Simulation summary

| Compound | Symmetry | System | Method | Remark | Result | experiment |
|---|---|---|---|---|---|---|
| monoclinic ordered Ga0.25Al0.75N | Cm, monoclinic | - | r2SCAN | - | S_vib(50 K) 0.4 J/(mol K); S_vib(100 K) 3.2 J/(mol K); S_vib(200 K) 12.4 J/(mol K); S_vib(298 K) 22.8 J/(mol K); S_vib(600 K) 49.4 J/(mol K); S_vib(1000 K) 72.8 J/(mol K) | - |
| trigonal VZrPt2S8 | P3m1, trigonal | under 1 GPa | PBEsol+DMFT | - | linear specific heat coefficient γ 46.38 mJ/(mol K²) | - |
| orthorhombic Ta6MoCo5 | Immm, orthorhombic | - | PBEsol+DMFT | not the ground state | linear specific heat coefficient γ 94.85 mJ/(mol K²) | - |
| α-yttrium trialuminide (YAl3) | - | - | r2SCAN | - | hull distance 0.0 meV/atom; cohesive energy 4.19 eV per atom; density of states at the Fermi energy 0.34 per eV per atom; unenhanced Sommerfeld coefficient γ 3.20 mJ/(mol K²); calculated density 3.59 g/cc | YAl3 (phase not stated): density 3.613 g/cm³ (X-ray density) |
| orthorhombic Y2Cu5Al5 | Pmmm, orthorhombic | - | r2SCAN | - | hull distance 0.0 meV/atom; cohesive energy 4.29 eV per atom; density of states at the Fermi energy 0.27 per eV per atom; unenhanced Sommerfeld coefficient γ 7.7 mJ/(mol K²); calculated density 5.44 g/cc | - |
| orthorhombic Ba2LuInSe5 | Cmc21, orthorhombic | - | r2SCAN+rVV10 | - | S_vib(50 K) 61.2 J/(mol K); S_vib(100 K) 159.3 J/(mol K); S_vib(200 K) 294.3 J/(mol K); S_vib(298 K) 379.8 J/(mol K); S_vib(600 K) 534.6 J/(mol K); S_vib(1000 K) 648.9 J/(mol K) | - |
| NpAsTe | P21/m | - | r2SCAN+rVV10 | - | hull distance 0.0 meV/atom; cohesive energy 4.63 eV per atom; density of states at the Fermi energy 0.26 per eV per atom; unenhanced Sommerfeld coefficient γ 1.86 mJ/(mol K²); calculated density 9.34 g/cc; energy of formation including the spin-orbit interaction -1.088 eV per atom | - |
| amorphous Al67B33 oxynitride with 38% N | - | - | r2SCAN+rVV10 | a learned potential made the glass | phonon entropy Sph (T = 300 K) 1.40 k_B per atom; zero-point energy 107 meV/atom | - |
| orthorhombic NaLi4F6 | Cmcm, orthorhombic | - | r2SCAN | - | hull distance 72 meV/atom; cohesive energy 3.93 eV per atom; density of states at the Fermi energy 0.46 per eV per atom; unenhanced Sommerfeld coefficient γ 12.0 mJ/(mol K²); calculated density 2.72 g/cc | - |
| monoclinic Y6Te5Se | C2/m, monoclinic | - | r2SCAN+rVV10 | - | hull distance 31 meV/atom; cohesive energy 5.08 eV per atom; density of states at the Fermi energy 0.29 per eV per atom; unenhanced Sommerfeld coefficient γ 8.2 mJ/(mol K²); calculated density 6.14 g/cc; energy of formation including the spin-orbit interaction -1.630 eV per atom | - |
| rhombohedral FePt2Cu | R-3m, rhombohedral | - | r2SCAN | - | hull distance 125 meV/atom; cohesive energy 5.18 eV per atom; density of states at the Fermi energy 0.56 per eV per atom; unenhanced Sommerfeld coefficient γ 5.32 mJ/(mol K²); calculated density 15.32 g/cc; energy of formation including the spin-orbit interaction -0.190 eV per atom | FePt2Cu (tulameenite, P4/mmm): density 15.6 g/cm³ (calculated from lattice constants, X-ray cell) |
| orthorhombic Sc2IrPtGa4 | Amm2, orthorhombic | - | r2SCAN | - | hull distance 12 meV/atom; cohesive energy 4.90 eV per atom; density of states at the Fermi energy 0.49 per eV per atom; unenhanced Sommerfeld coefficient γ 9.20 mJ/(mol K²); calculated density 9.35 g/cc; energy of formation including the spin-orbit interaction -0.869 eV per atom | - |
| hexagonal HoAgPb | P63mc, hexagonal | - | r2SCAN | 4f levels left out | hull distance 0.0 meV/atom; density of states at the Fermi energy 0.13 per eV per atom; unenhanced Sommerfeld coefficient γ 0.90 mJ/(mol K²); calculated density 10.89 g/cc; energy of formation including the spin-orbit interaction -0.503 eV per atom | - |
| orthorhombic ZrVAs | Pnma, orthorhombic | - | r2SCAN | - | hull distance 6 meV/atom; cohesive energy 5.38 eV per atom; density of states at the Fermi energy 0.26 per eV per atom; unenhanced Sommerfeld coefficient γ 1.80 mJ/(mol K²); calculated density 7.20 g/cc | - |
| Sc5Co4In | P4/mmm | - | r2SCAN | - | hull distance 4 meV/atom; cohesive energy 4.51 eV per atom; density of states at the Fermi energy 0.34 per eV per atom; unenhanced Sommerfeld coefficient γ 7.9 mJ/(mol K²); calculated density 5.62 g/cc | - |
| orthorhombic Mo2IrCo5 | Amm2, orthorhombic | - | PBEsol+DMFT | - | linear specific heat coefficient γ 36.136 mJ/(mol K²) | - |
| tetragonal MnRu3Ir12 | P4/mmm, tetragonal | - | r2SCAN | - | hull distance 4 meV/atom; cohesive energy 6.82 eV per atom; density of states at the Fermi energy 0.86 per eV per atom; unenhanced Sommerfeld coefficient γ 32.5 mJ/(mol K²); calculated density 19.73 g/cc; energy of formation including the spin-orbit interaction -0.097 eV per atom | - |
| Mg2Ag6In | P42/mnm | - | r2SCAN | - | hull distance 8 meV/atom; cohesive energy 2.68 eV per atom; density of states at the Fermi energy 0.28 per eV per atom; unenhanced Sommerfeld coefficient γ 6.03 mJ/(mol K²); calculated density 8.30 g/cc | - |
| half-Heusler MnPtSn | F-43m, cubic | - | r2SCAN | - | CV at 50 K 27.9 J/(mol K); CV at 100 K 54.6 J/(mol K); CV at 200 K 68.7 J/(mol K); CV at 298 K 72.0 J/(mol K); CV at 600 K 74.1 J/(mol K); CV at 1000 K 74.7 J/(mol K) | - |
| AlB2-type hafnium diboride | P6/mmm, hexagonal | - | PBEsol + SOC | - | electron-phonon interaction constant λel-ph 0.12; share of the total EPC constant due to the three lowest-frequency phonon branches 51 %; critical temperature for superconductivity 0.00 K; Tc^aniso 0.00 K; γ (with electron-phonon mass enhancement) 0.70 mJ/(K² mol of formula units); D(EF) including both spins 0.09 per eV per atom | Sommerfeld coefficient 0.999 mJ/(mol K²) |
| tetragonal Ti2TaVN2 | P4mm, tetragonal | biaxially strained by -1% in the (100) plane | PBEsol+DMFT | - | linear specific heat coefficient γ 9.462 mJ/(mol K²) | - |
| BiSbTe2 | P3m1 | - | r2SCAN+rVV10 | - | hull distance 51 meV/atom; cohesive energy 2.73 eV per atom; density of states at the Fermi energy 0.006 per eV per atom; unenhanced Sommerfeld coefficient γ 0.060 mJ/(mol K²); calculated density 7.08 g/cc; energy of formation including the spin-orbit interaction -0.106 eV per atom | - |
| tetragonal Ga2GeTe4 | I-42m, tetragonal | - | r2SCAN+rVV10 | - | hull distance 132 meV/atom; cohesive energy 3.04 eV per atom; density of states at the Fermi energy 0.09 per eV per atom; unenhanced Sommerfeld coefficient γ 1.47 mJ/(mol K²); calculated density 5.26 g/cc; energy of formation including the spin-orbit interaction -0.155 eV per atom | - |
| CaF2-type cobalt disilicide (CoSi2) | - | - | r2SCAN | - | mean linear thermal expansivity at room temperature 7.822 ppm/K; mode-averaged Grüneisen parameter at room temperature 1.673; heat capacity at room temperature under constant pressure 64.23 J/(mol K); entropy S at T = 298.15 K 59.43 J/(mol K) | linear thermal expansion coefficient 10.14 10⁻⁶/K, heat capacity 65.47 J/(mol K) (298.15 K), standard entropy 15.3 cal/(mol K) (CaF2 type, 298 K) |
| trigonal PuZn2P2 | P-3m1, trigonal | - | r2SCAN | - | hull distance 0.0 meV/atom; cohesive energy 3.37 eV per atom; density of states at the Fermi energy 0.19 per eV per atom; unenhanced Sommerfeld coefficient γ 2.25 mJ/(mol K²); calculated density 7.71 g/cc; energy of formation including the spin-orbit interaction -0.762 eV per atom | - |
| tetragonal CdNbAu2 | P4/mmm, tetragonal | - | PBEsol+DMFT | - | linear specific heat coefficient γ 6.720 mJ/(mol K²) | - |
| tetragonal Mn2Co2RhPtAl2 | P-4m2, tetragonal | - | r2SCAN | - | hull distance 49 meV/atom; cohesive energy 4.92 eV per atom; density of states at the Fermi energy 0.31 per eV per atom; unenhanced Sommerfeld coefficient γ 5.76 mJ/(mol K²); calculated density 9.33 g/cc; energy of formation including the spin-orbit interaction -0.641 eV per atom | - |
| Zr3Pd2Pt | P21/m | - | r2SCAN | - | cohesive energy 6.01 eV per atom; density of states at the Fermi energy 0.69 per eV per atom; unenhanced Sommerfeld coefficient γ 9.72 mJ/(mol K²); calculated density 9.91 g/cc; energy of formation including the spin-orbit interaction -0.855 eV per atom | - |
| Ca4P2Se | I-42d | - | PET-MAD, harmonic, at constant volume, on a structure that the potential relaxed and DFT didn't | - | constant-volume heat capacity CV at 298 K (MLIP, harmonic approximation) 163.1 J/(mol K) | - |
| monoclinic C6H14N4 | C2/c, monoclinic | - | r2SCAN+rVV10 | - | CV at 50 K 50 J/(mol K); CV at 100 K 101 J/(mol K); CV at 200 K 158 J/(mol K); CV at 298 K 204 J/(mol K); CV at 600 K 334 J/(mol K); CV at 1000 K 439 J/(mol K) | - |
| Sr2RuH6 | Fm-3m | - | PBEsol | - | lowest optical phonon frequency at Γ (imaginary shown as negative) 135.3 cm⁻¹; mean linear thermal expansivity at room temperature 15.31 ppm/K; mode-averaged Grüneisen parameter at room temperature 1.377; heat capacity at room temperature under constant pressure 115.02 J/(mol K); entropy S at T = 298.15 K 130.05 J/(mol K) | - |
| orthorhombic BaB2S6 | Cmce, orthorhombic | - | r2SCAN | - | S_vib(50 K) 28.8 J/(mol K); S_vib(100 K) 75.6 J/(mol K); S_vib(200 K) 158.4 J/(mol K); S_vib(298 K) 223.2 J/(mol K); S_vib(600 K) 360.0 J/(mol K); S_vib(1000 K) 469.8 J/(mol K) | - |